Simulation summary

formula, symmetry, case, theory, azimuthally averaged tensile surface stress [N/m]
Sr4BiPO(100) surface, I4mm, Sr4BiPO termination above Sr4BiPO, r2SCAN+rVV10, 0.5
CaMg2Pt(010) surface, Pnma, Mg termination above CaPt, r2SCAN, 1.0
Sn3As2Se6(0001) surface, P-3, a half-occupied layer of Sn termination above As, r2SCAN+rVV10, 0.5
La5Ti4O15(0001) surface, P-3c1, La termination above 3 O, r2SCAN, -1.0
YbAl2Ge2(0001) surface, P-3m1, Al termination above Ge, r2SCAN, 0.5
Pt2Ge3(001) surface, Pnma, Ge termination above Ge and Ge, r2SCAN, -1.7
Y5Ru2(001) surface, C2/c, Ru termination above Y, r2SCAN, 0.8
YScS3, Pnma, "(121) surface, ending in S over 2 S, S and S", r2SCAN, 0.9
Cu3Au-type HfIr3(100) surface, -, a half-occupied layer of Ir termination above HfIr, r2SCAN, 1.7
ordered Hf0.75Ti0.25N(110) surface, Pm-3m, a half-occupied layer of Hf2N2 termination above HfTiN2, r2SCAN, 3.2
tetragonal CsSnI3(110) surface, -, a half-occupied layer of Sn2I2 termination above I, r2SCAN+rVV10, 0.0
rhombohedral GdOF(0001) surface, -, F termination above Gd, r2SCAN, 1.8
Ag3AsS4(001) surface, I-42m, a half-occupied layer of Ag termination above 2 S, r2SCAN, 0.1
Zr6SnBi2(10-10) surface, P-62m, Zr termination above Bi, r2SCAN, 1.1
spinel Ni3O4(100) surface, -, a half-occupied layer of Ni termination above Ni2O4, r2SCAN, 0.0
RuIrO4(100) surface, Cmmm, O termination above RuIrO2, r2SCAN, 1.4
Chevrel-phase Mo3Te4(11-20) surface, -, Te termination above Te, r2SCAN, 0.4
EuAl2Ge(100) surface, Pnma, Ge termination above EuAl, r2SCAN, 1.7
Mg2C3, C2/m, "(010) surface, ending in Mg2C3 over Mg2C3", r2SCAN, 2.3
CaSn4Te5, I4/mmm, "(001) surface, ending in SnTe over SnTe and CaTe", r2SCAN+rVV10, -0.1
LaRh2SnGe, P4/nmm, "(100) surface, ending in LaRh2SnGe over LaRh2SnGe", r2SCAN, 1.7
Li3As(0001) surface, P63/mmc, Li termination above LiAs, r2SCAN, 0.6
LaFeSi2(150) surface, Cmcm, Fe termination above Si, r2SCAN, 0.2
layered perovskite Sr2RuO4, I4/mmm, "(103) surface, ending in half a plane of O over Sr", r2SCAN, -1.0
Y2AuAl6Si4(10-11) surface, R-3m, Y termination above Al, r2SCAN, 0.5
Cs2GeCl6(111) surface, Fm-3m, Cs termination above 3 Cl, r2SCAN+rVV10, 0.1
ScCoGe, Pnma, "(101) surface, ending in ScGe over Sc", r2SCAN, 0.7
Ba2Ir3O10(100) surface, C2/m, a half-occupied layer of O termination above O, r2SCAN, -0.1
C15 ZrMo2(111) surface, -, a half-occupied layer of Mo termination above Zr, r2SCAN, 1.9
BaCaAu2In2, P-3m1, "(10-10) surface, ending in half a plane of BaCa over AuIn", r2SCAN, 0.2
AgBi3S5(001) surface, C2/m, a half-occupied layer of Ag termination above S, r2SCAN, 0.0
DyNiGa2(001) surface, Cmcm, Ga termination above DyNi, r2SCAN, 1.6